- lutetium orthotantalate in I4_1/a, #88: r²SCAN electron eff. mass (ab plane) 2.1 m₀, electron mass parallel to the c-axis 21 m₀
- Sn2GeSe3 in P3m1: PET-OMAD-S (machine-learned potential) VRH shear modulus G 13.41 GPa, Young's modulus (Voigt–Reuss–Hill average) 36.43 GPa, elastic stiffness coefficient c11 83.22 GPa, elastic stiffness coefficient c12 24.98 GPa, elastic stiffness coefficient c13 35.42 GPa, elastic stiffness coefficient c33 43.32 GPa
- Sc-Zn-In compound Sc5ZnIn4 in P4/mmm, #123: r²SCAN per-atom electron population of the occupied In(5p) states 2.5, centre of gravity of the occupied In 5p states with respect to the Fermi energy -2.61 eV
- palladium tin antimonide (Pd9Sn2Sb) in P4/mmm, #123: r²SCAN volume-normalised absorption cross-section of a small spherical particle in water over 400–700 nm 13 μm²/μm³, volume-normalised absorption cross-section of a small spherical particle in water over 700–1350 nm 2.6 μm²/μm³
- LaMg14Al in P-6m2: r²SCAN interband contribution to ε2 at 3 eV 4.9, interband contribution to ε2 at 5 eV 1.1
- strontium platinum gallium oxide (Sr3PtGa10O20) in C2/m, #12: HSE06 calculated Eg^dir 4.11 eV, calculated SOC-corrected band gap 3.72 eV, calculated min. direct gap (incl. SOC) 3.91 eV
- tantalum ruthenium arsenide (TaRuAs) in F-43m, #216, +3% equibiaxial strain in (111): PBEsol atomic volume 17.7 Å^3/atom
- Y-Ru-Pd compound Y5Ru4Pd in P4/mmm, #123: r²SCAN width of the energy range where the principal components of Re ε differ in sign 0.00 eV, average interband ε₂ between 800 and 2500 nm 22